First-principles data

r2SCAN+rVV10 with HSE06 band edges gives substitutional vanadium on the germanium site in α-germanium monotelluride (space group R3m, No. 160) (in the growth that favours it most) a defect formation energy at the valence band maximum (q = +2) of 1.70 eV, a defect formation energy at the valence band maximum (q = +1) of 1.04 eV, a defect formation energy at the valence band maximum (q = 0) of 0.77 eV and a defect formation energy at the valence band maximum (q = -3) of 3.69 eV.
r2SCAN with HSE06 band edges predicts that substitutional beryllium on the titanium site (BeTi) in anatase titania (space group I41/amd, No. 141) (in the growth that favours it most) (remark: further charges may be stable) has a defect formation energy at the valence band maximum (q = +1) of 2.36 eV, a defect formation energy at the valence band maximum (q = 0) of 3.92 eV and a defect formation energy at the valence band maximum (q = -2) of 6.77 eV.
r2SCAN with HSE06 band edges gives a phosphorus interstitial (P_i) in alpha-silicon nitride (in the growth that favours it most) (remark: further charges may be stable) a defect formation energy at the valence band maximum (q = -3) of 18.71 eV.
r2SCAN with HSE06 band edges gives substitutional tungsten on the tantalum site (WTa) in Mg2TaN3 (space group C2/m, No. 12) (in the growth that favours it most) (remark: further charges may be stable) a defect formation energy at the valence band maximum (q = -1) of 3.44 eV.
r2SCAN with HSE06 band edges gives interstitial Sn in Zn2SnO4 (space group P4122) (in the growth that favours it most) a defect formation energy at the valence band maximum (q = +4) of -7.08 eV, a defect formation energy at the valence band maximum (q = +1) of 1.94 eV and a defect formation energy at the valence band maximum (q = 0) of 5.17 eV.
r2SCAN with HSE06 band edges predicts that substitutional magnesium on the scandium site (MgSc) in Sc4C3 (space group I-43d, No. 220) (in the growth that favours it most) has a defect formation energy at the valence band maximum (q = 0) of 1.02 eV and a defect formation energy at the valence band maximum (q = -1) of 1.02 eV.
r2SCAN with HSE06 band edges predicts that substitutional chlorine on the oxygen site (ClO) in ordoñezite (zinc antimonate) (site 4f at 0.31 0.31 0, in the growth that favours it most) has a defect formation energy at the valence band maximum (q = +1) of 0.11 eV and a defect formation energy at the valence band maximum (q = 0) of 2.85 eV.
r2SCAN with HSE06 band edges gives Te on Sc's site in Sc2TeO6 (space group P42/mnm) (in the growth that favours it most) (remark: further charges may be stable) a defect formation energy at the valence band maximum (q = +3) of -4.63 eV, a defect formation energy at the valence band maximum (q = +2) of -2.63 eV and a defect formation energy at the valence band maximum (q = +1) of -1.10 eV.
r2SCAN with HSE06 band edges predicts that interstitial H in ZnTaO3F (space group P-1) (in the growth that favours it most) has a defect formation energy at the valence band maximum (q = +1) of -2.52 eV, a defect formation energy at the valence band maximum (q = 0) of 2.41 eV and a defect formation energy at the valence band maximum (q = -1) of 6.26 eV.
r2SCAN with HSE06 band edges gives P on S's site in chalcopyrite AgAlS2 (space group I-42d) (in the growth that favours it most) a defect formation energy at the valence band maximum (q = +1) of 0.71 eV, a defect formation energy at the valence band maximum (q = 0) of 1.17 eV and a defect formation energy at the valence band maximum (q = -1) of 2.72 eV.
r2SCAN+rVV10 with HSE06 band edges gives substitutional fluorine on the tellurium site (FTe) in Cu2MgGeTe4 (space group I-42m, No. 121) (in the growth that favours it most) a defect formation energy at the valence band maximum (q = +1) of 2.35 eV, a defect formation energy at the valence band maximum (q = 0) of 2.76 eV and a defect formation energy at the valence band maximum (q = -1) of 2.85 eV.
r2SCAN+rVV10 with HSE06 band edges predicts that substitutional nitrogen on the tellurium site (NTe) in ScInTe3 (space group Cmc21, No. 36) (site 4a at 0 0.4 0.69, in the growth that favours it most) has a defect formation energy at the valence band maximum (q = 0) of 2.12 eV and a defect formation energy at the valence band maximum (q = -1) of 2.15 eV.